First-principles data

r2SCAN run on Pd₅Pt₅In₂ (No. 12) finished: density of states at the Fermi level = 0.84 per eV per atom